compound	space group	method	L* value	color coordinate a*	colour coordinate b*	C* (CIELAB color)
tetragonal Ti$_2$Ni$_9$Ge	P4/mmm, No. 123	r2SCAN	83	1	0.00	1
rhombohedral BaMgPdAl	R3m, No. 160	r2SCAN	82	-5	31	31
Pd5Te	C2/m	r2SCAN	80	1	6	6
LaTa2Al4	I4/mmm	r2SCAN	76	1	-7	7
rhombohedral Y$_3$MgN	R$\bar{3}$c, No. 167	r2SCAN	72	1	-3	3
rhombohedral Sc$_4$Au$_3$Zn	R$\bar{3}$m, No. 166	r2SCAN	68	5	5	7
orthorhombic BaPd$_3$In$_2$	Cmcm, No. 63	r2SCAN	80	0.00	7	7
Ba2AgIn3Ge4	P-4m2	r2SCAN	78	0.00	0.00	0.00
rhombohedral In$_3$Ga$_8$Sn	R3m, No. 160	r2SCAN	97	0.00	0.00	0.00
tetragonal CaFeB	P4/nmm, No. 129	r²SCAN+rVV10	66	0.00	-1	1
cubic Ni$_5$S$_8$	F$\bar{4}$3m, No. 216	r2SCAN	74	6	-1	6
orthorhombic AcGa	Cmcm, No. 63	r2SCAN	77	1	-2	3
orthorhombic Pd$_6$In$_5$Ga	Cmmm, No. 65	r2SCAN	75	1	4	4
Mg3Rh4Zn	R-3m	r2SCAN	76	3	0.00	3
Zr2Rh3Ge	P63/mmc	r2SCAN	82	0.00	4	4
monoclinic La$_2$RuCuZn	P2$_1$/m, No. 11	r2SCAN	81	-1	3	3
Mg3ZrIr4	P4/mmm	r2SCAN	81	-2	7	7
tetragonal Mg$_2$NbGa$_4$	I4/mmm, No. 139	r2SCAN	74	3	-7	8
orthorhombic Ca$_3$Zn$_2$In$_2$	Cmmm, No. 65	r2SCAN	82	4	5	6
Y5Ge3C	P63/mcm	r2SCAN	72	-7	3	7
orthorhombic YSc$_5$Au$_6$	Immm, No. 71	r2SCAN	66	15	11	18
trigonal SrMnAsO$_6$	P312, No. 149	r²SCAN+U	39	-6	-7	9
hexagonal HfZrCSe	P$\bar{6}$m2, No. 187	r2SCAN	73	4	11	11
Sr2CaLaTe4	P2/m	r²SCAN+rVV10	47	-1	-11	11
Ba2Al	I4/mmm	r²SCAN+rVV10	78	-3	10	10
orthorhombic SrYAu$_2$Ga$_4$	Amm2, No. 38	r2SCAN	80	0.00	-1	1
tetragonal Ca$_2$Rh$_4$Sn$_3$Sb	P$\bar{4}$m2, No. 115	r2SCAN	78	3	12	12
monoclinic Pd$_2$TeSe$_2$	P2$_1$/m, No. 11	r2SCAN	80	-1	5	5
hexagonal Nb$_2$RuAl$_3$	P6$_3$/mmc, No. 194	r2SCAN	77	3	-1	3
monoclinic Pd$_8$As$_2$Te	C2/m, No. 12	r2SCAN	76	5	2	6
orthorhombic Li$_2$AgZnF$_8$	Cmmm, No. 65	r2SCAN	44	3	7	7
tetragonal Ti$_2$Cu$_2$Zn	I4/mmm, No. 139	r2SCAN	83	0.00	4	4